First-principles data

At the HSE06 level, HgGaAlSiAs4 [P-42_1m, tetragonal] shows a calculated minimum direct band gap of 1.36 eV, a calculated E_gap with SO coupling of 1.26 eV, a density of 5.55 g/cm^3 and an energy relative to competing phases of 14 meV/atom.

According to r²SCAN+rVV10, CsRbZrTe3 [C2/c, monoclinic] has a calculated minimum direct band gap of 1.30 eV and a calculated E_gap with SO coupling of 1.15 eV.

At the HSE06 level, K2PbThS4 [P2/m, monoclinic] shows a calculated minimum direct band gap of 2.79 eV, a calculated E_gap with SO coupling of 2.48 eV and a calculated lowest direct energy gap with spin–orbit effects of 2.77 eV.

According to r2SCAN, In3Al2N5 [C2, monoclinic] has a calculated minimum direct band gap of 1.33 eV. In experiments on Al0.40In0.60N (alloy, P63mc), the optical gap is 2.3 eV (film, 298 K, apparent gap, high residual carrier concentration, optical transmittance).